HSE06 gives ScSnTe [P4/nmm] (+1% biaxial strain in the (001) plane) (remark: without LO-TO splitting) a highest zone-center phonon frequency of 200 cm⁻¹. rev-vdW-DF2 predicts that Ba$_{2}$NF [R-3m] (8 GPa) has a volume of 20.6 Å³ per atom. r2SCAN+rVV10 gives Y$_{2}$MgP [R-3m] a computed band gap of 0.00 eV. r2SCAN predicts that Ti$_{4}$MoCo$_{3}$ [P4/mmm] has a unscreened plasma energy of free electrons of 4.17 eV, a least unscreened plasma energy over polarisations of 3.38 eV, a lowest plasmon of 15.08 eV, a sunlight absorbed by an opaque piece of 42 %, a daylight through a 10 nm film of 17 % and a width of hyperbolic range of 0.00 eV.